Computed values

crystal  space group  theory  result
rhombohedral W2CrSe2S4  R3m  r2SCAN+rVV10  volume of the unit cell (hexagonal axes, Z = 3) 504.9 Å³
monoclinic Pb2Na2O5  C2/m  DFT (r2SCAN)  volume of the unit cell 259.9 Å³; number of formula units Z 2
trigonal Na4PNF2  P3m1  DFT-PBE  volume of the unit cell (8 atoms) 135.7 Å³
orthorhombic GaNiSc  Pnma  DFT (r2SCAN)  volume of the unit cell (Z = 4) 186.4 Å³; volume per atom 15.53 Å³
rock salt ScP  -  DFT-PBE  volume of the unit cell (8 atoms) 149.8 Å³; volume per atom 18.72 Å³
LaNiGaGe2  Imm2  DFT (r2SCAN)  volume of the unit cell (Z = 2) 187.2 Å³
tetragonal PtMg2Si2  P4/mbm  hybrid DFT (HSE06)  volume of the unit cell (Z = 2) 167.5 Å³; volume per atom 16.75 Å³
bcc Fe  Im-3m  DFT (r2SCAN)  volume of the unit cell 23.75 Å³; number of atoms in the cell 2
trigonal Zn2SrP2  P-3m1  DFT-PBEsol  volume of the unit cell 99.28 Å³; number of atoms in the cell 5; volume per atom 19.86 Å³
tetragonal AlAgOSe  P4/nmm  r2SCAN+rVV10  volume of the unit cell 121.8 Å³; number of atoms in the cell 8
monoclinic AgAu5  P2/m  EAM (force field)  volume of the unit cell (Z = 1) 101.3 Å³
tetragonal PdPbF4  I4/mcm  r2SCAN+rVV10  volume of the unit cell 368.9 Å³; number of formula units Z 4
orthorhombic MgCaO2  Pmmn  r2SCAN+D3(BJ)-ATM  volume of the unit cell 91.71 Å³; number of formula units Z 2
cubic Bi2Mg6N  Fm-3m  WC  volume of the unit cell 745.7 Å³; number of formula units Z 4
YBiO2S  P3m1  r2SCAN+rVV10  volume of the unit cell 86.44 Å³; number of atoms in the cell 5
cubic IrTa  Pm-3m  SCAN  volume of the unit cell 31.63 Å³; number of atoms in the cell 2